Cs2BaP2O7 (P21/c); r2SCAN meta-GGA; electron density-of-states effective mass: 0.49 m_0; effective density of states in the conduction band at room temperature: 8.6e+18 cm⁻³; energy difference between the first and second conduction bands: 0.76 eV; effective mass of a hole (m*h): 13 m_0; hole density-of-states effective mass: 8.5 m_0; Nv at room temperature: 6.2e+20 cm⁻³
KNa2AgO2 (Pnnm); r2SCAN meta-GGA; electron density-of-states effective mass: 1.0 m_0; effective density of states in the conduction band at room temperature: 2.6e+19 cm⁻³; energy difference between the first and second conduction bands: 0.87 eV; effective mass of a hole (m*h): 7.3 m_0; hole density-of-states effective mass: 12 m_0; Nv at room temperature: 1e+21 cm⁻³
Li5ThP3 (Cmcm); r2SCAN meta-GGA; electron density-of-states effective mass: 0.67 m_0; effective density of states in the conduction band at room temperature: 1.4e+19 cm⁻³; energy difference between the first and second conduction bands: 0.48 eV; effective mass of a hole (m*h): 0.44 m_0; hole density-of-states effective mass: 1.2 m_0; Nv at room temperature: 3.5e+19 cm⁻³
rhombohedral LaOF (R-3m); r2SCAN meta-GGA; electron density-of-states effective mass: 6.1 m_0; effective density of states in the conduction band at room temperature: 3.7e+20 cm⁻³; energy difference between the first and second conduction bands: 0.66 eV; effective mass of a hole (m*h): 2.3 m_0; hole density-of-states effective mass: 7.1 m_0; Nv at room temperature: 4.8e+20 cm⁻³
YSeF (P4/nmm); r2SCAN meta-GGA; electron density-of-states effective mass: 0.47 m_0; effective density of states in the conduction band at room temperature: 8e+18 cm⁻³; energy difference between the first and second conduction bands: 1.30 eV; effective mass of a hole (m*h): 0.61 m_0; hole density-of-states effective mass: 1.6 m_0; Nv at room temperature: 5.2e+19 cm⁻³
Cl6GeTlTm (P312); r2SCAN+rVV10; electron density-of-states effective mass: 3.4 m_0; effective density of states in the conduction band at room temperature: 1.5e+20 cm⁻³; energy difference between the first and second conduction bands: 0.18 eV; effective mass of a hole (m*h): 2.2 m_0; hole density-of-states effective mass: 2.1 m_0; Nv at room temperature: 7.5e+19 cm⁻³
C8H8K2O8Zn (C2/c); r2SCAN+rVV10; electron density-of-states effective mass: 8.9 m_0; effective density of states in the conduction band at room temperature: 6.6e+20 cm⁻³; energy difference between the first and second conduction bands: 0.00 eV; effective mass of a hole (m*h): 15 m_0; hole density-of-states effective mass: 11 m_0; Nv at room temperature: 9.5e+20 cm⁻³
CrGa2NpO8 (Cmmm); r2SCAN meta-GGA; electron density-of-states effective mass: 13 m_0; effective density of states in the conduction band at room temperature: 1.1e+21 cm⁻³; CB1–CB2 separation within the CBM spin channel: 0.76 eV; effective mass of a hole (m*h): 7.8 m_0; hole density-of-states effective mass: 9.3 m_0; Nv at room temperature: 7.1e+20 cm⁻³
Fr2NpO3 (Cmc21); r2SCAN+rVV10; electron density-of-states effective mass: 12 m_0; effective density of states in the conduction band at room temperature: 1e+21 cm⁻³; CB1–CB2 separation within the CBM spin channel: 0.00 eV; effective mass of a hole (m*h): 6.4 m_0; hole density-of-states effective mass: 9.2 m_0; Nv at room temperature: 7e+20 cm⁻³
K2Np2PaSe6 (C2/m); r2SCAN+rVV10; electron density-of-states effective mass: 2.4 m_0; effective density of states in the conduction band at room temperature: 9.5e+19 cm⁻³; CB1–CB2 separation within the CBM spin channel: 0.03 eV; hole density-of-states effective mass: 20 m_0; Nv at room temperature: 2.2e+21 cm⁻³; energy separation to the next valence band of the same spin: 0.58 eV
Bi14O24W (P1); r2SCAN meta-GGA; electron density-of-states effective mass: 1.6 m_0; effective density of states in the conduction band at room temperature: 4.9e+19 cm⁻³; energy difference between the first and second conduction bands: 0.20 eV; effective mass of a hole (m*h): 5.9 m_0; hole density-of-states effective mass: 6.5 m_0; Nv at room temperature: 4.2e+20 cm⁻³
F6NiPd (Fm-3m); r2SCAN+U; electron density-of-states effective mass: 2.6 m_0; effective density of states in the conduction band at room temperature: 1.1e+20 cm⁻³; CB1–CB2 separation within the CBM spin channel: 0.45 eV; effective mass of a hole (m*h): 12 m_0; hole density-of-states effective mass: 30 m_0; Nv at room temperature: 4.1e+21 cm⁻³
Ga2I3Tl (I4/mmm); r2SCAN+rVV10; electron density-of-states effective mass: 0.87 m_0; effective density of states in the conduction band at room temperature: 2e+19 cm⁻³; energy difference between the first and second conduction bands: 0.26 eV; effective mass of a hole (m*h): 0.31 m_0; hole density-of-states effective mass: 0.80 m_0; Nv at room temperature: 1.8e+19 cm⁻³
C14H18ClN3O4 (P-1); r2SCAN+rVV10; electron density-of-states effective mass: 9.6 m_0; effective density of states in the conduction band at room temperature: 7.5e+20 cm⁻³; energy difference between the first and second conduction bands: 0.13 eV; effective mass of a hole (m*h): 27 m_0; hole density-of-states effective mass: 11 m_0; Nv at room temperature: 9.2e+20 cm⁻³
CuMg2Co3O8 (R3m); r2SCAN+U; electron density-of-states effective mass: 11 m_0; effective density of states in the conduction band at room temperature: 8.8e+20 cm⁻³; CB1–CB2 separation within the CBM spin channel: 0.07 eV; energy separation to the opposite-spin conduction band minimum: 1.91 eV; effective mass of a hole (m*h): 5.7 m_0; hole density-of-states effective mass: 5.2 m_0
Fe2Mn3O24P6Ti (P1); r2SCAN+U; electron density-of-states effective mass: 1.6 m_0; effective density of states in the conduction band at room temperature: 4.9e+19 cm⁻³; CB1–CB2 separation within the CBM spin channel: 0.15 eV; energy separation to the opposite-spin conduction band minimum: 0.78 eV; hole density-of-states effective mass: 17 m_0; Nv at room temperature: 1.7e+21 cm⁻³
AgF6NaPt (P-31c); r2SCAN meta-GGA; electron density-of-states effective mass: 5.4 m_0; effective density of states in the conduction band at room temperature: 3.1e+20 cm⁻³; energy difference between the first and second conduction bands: 0.11 eV; effective mass of a hole (m*h): 3.5 m_0; hole density-of-states effective mass: 9.1 m_0; Nv at room temperature: 6.9e+20 cm⁻³
K3TaPo2Se2 (Fmm2); r2SCAN+rVV10; electron density-of-states effective mass: 1.2 m_0; effective density of states in the conduction band at room temperature: 3.3e+19 cm⁻³; energy difference between the first and second conduction bands: 0.13 eV; effective mass of a hole (m*h): 0.71 m_0; hole density-of-states effective mass: 0.89 m_0; Nv at room temperature: 2.1e+19 cm⁻³
Tl3Ho3US8 (R-3m); r2SCAN+rVV10; electron density-of-states effective mass: 8.7 m_0; effective density of states in the conduction band at room temperature: 6.4e+20 cm⁻³; CB1–CB2 separation within the CBM spin channel: 0.19 eV; effective mass of a hole (m*h): 9.8 m_0; hole density-of-states effective mass: 5.2 m_0; Nv at room temperature: 3e+20 cm⁻³
Cd3GeO5 (P4/nmm); r2SCAN meta-GGA; electron density-of-states effective mass: 0.21 m_0; effective density of states in the conduction band at room temperature: 2.5e+18 cm⁻³; energy difference between the first and second conduction bands: 3.64 eV; effective mass of a hole (m*h): 1.8 m_0; hole density-of-states effective mass: 3.0 m_0; Nv at room temperature: 1.3e+20 cm⁻³
CoI4Li2 (I-42m); r2SCAN+U+rVV10; electron density-of-states effective mass: 12 m_0; effective density of states in the conduction band at room temperature: 1e+21 cm⁻³; CB1–CB2 separation within the CBM spin channel: 0.00 eV; effective mass of a hole (m*h): 2.3 m_0; hole density-of-states effective mass: 2.7 m_0; Nv at room temperature: 1.1e+20 cm⁻³
C13H14BrN3O2 (P-1); r2SCAN+rVV10; electron density-of-states effective mass: 5.5 m_0; effective density of states in the conduction band at room temperature: 3.3e+20 cm⁻³; energy difference between the first and second conduction bands: 0.07 eV; effective mass of a hole (m*h): 7.3 m_0; hole density-of-states effective mass: 6.1 m_0; Nv at room temperature: 3.8e+20 cm⁻³
K3NaNp2O9 (P-3m1); r2SCAN meta-GGA; electron density-of-states effective mass: 31 m_0; effective density of states in the conduction band at room temperature: 4.4e+21 cm⁻³; energy difference between the first and second conduction bands: 0.00 eV; effective mass of a hole (m*h): 3.4 m_0; hole density-of-states effective mass: 7.7 m_0; Nv at room temperature: 5.3e+20 cm⁻³
C2H11N2O4P (P21/c); r2SCAN+rVV10; electron density-of-states effective mass: 1.8 m_0; effective density of states in the conduction band at room temperature: 5.9e+19 cm⁻³; energy difference between the first and second conduction bands: 0.23 eV; effective mass of a hole (m*h): 48 m_0; hole density-of-states effective mass: 19 m_0; Nv at room temperature: 2.1e+21 cm⁻³
Br6CsNp (R-3m); r2SCAN+rVV10; electron density-of-states effective mass: 3.6 m_0; effective density of states in the conduction band at room temperature: 1.7e+20 cm⁻³; CB1–CB2 separation within the CBM spin channel: 0.05 eV; effective mass of a hole (m*h): 5.0 m_0; hole density-of-states effective mass: 5.1 m_0; Nv at room temperature: 2.9e+20 cm⁻³
BrCl3HgRb2 (Immm); r2SCAN+rVV10; electron density-of-states effective mass: 0.63 m_0; effective density of states in the conduction band at room temperature: 1.3e+19 cm⁻³; energy difference between the first and second conduction bands: 3.02 eV; effective mass of a hole (m*h): 0.51 m_0; hole density-of-states effective mass: 1.5 m_0; Nv at room temperature: 4.5e+19 cm⁻³
B3Be2O7Rb (Pmn21); r2SCAN meta-GGA; electron density-of-states effective mass: 0.65 m_0; effective density of states in the conduction band at room temperature: 1.3e+19 cm⁻³; energy difference between the first and second conduction bands: 0.08 eV; effective mass of a hole (m*h): 18 m_0; hole density-of-states effective mass: 19 m_0; Nv at room temperature: 2.1e+21 cm⁻³
CuO4Ra2Sc (P4/mmm); r2SCAN meta-GGA; electron density-of-states effective mass: 4.3 m_0; effective density of states in the conduction band at room temperature: 2.2e+20 cm⁻³; energy difference between the first and second conduction bands: 0.00 eV; effective mass of a hole (m*h): 4.0 m_0; hole density-of-states effective mass: 10 m_0; Nv at room temperature: 8.3e+20 cm⁻³
K3YbV2O8 (P-3m1); r2SCAN meta-GGA; electron density-of-states effective mass: 11 m_0; effective density of states in the conduction band at room temperature: 8.9e+20 cm⁻³; CB1–CB2 separation within the CBM spin channel: 2.45 eV; energy separation to the opposite-spin conduction band minimum: 2.45 eV; effective mass of a hole (m*h): 18 m_0; hole density-of-states effective mass: 14 m_0
NaO7P2Y (P21); r2SCAN meta-GGA; electron density-of-states effective mass: 0.55 m_0; effective density of states in the conduction band at room temperature: 1e+19 cm⁻³; energy difference between the first and second conduction bands: 0.75 eV; effective mass of a hole (m*h): 5.7 m_0; hole density-of-states effective mass: 9.2 m_0; Nv at room temperature: 7e+20 cm⁻³
Cs2STe2V (C2/m); r2SCAN+rVV10; electron density-of-states effective mass: 2.1 m_0; effective density of states in the conduction band at room temperature: 7.5e+19 cm⁻³; energy difference between the first and second conduction bands: 0.47 eV; effective mass of a hole (m*h): 7.4 m_0; hole density-of-states effective mass: 9.3 m_0; Nv at room temperature: 7.1e+20 cm⁻³
N2O2S2Se (C2/c); r2SCAN+rVV10; electron density-of-states effective mass: 8.5 m_0; effective density of states in the conduction band at room temperature: 6.2e+20 cm⁻³; energy difference between the first and second conduction bands: 0.00 eV; effective mass of a hole (m*h): 1.4 m_0; hole density-of-states effective mass: 1.6 m_0; Nv at room temperature: 4.9e+19 cm⁻³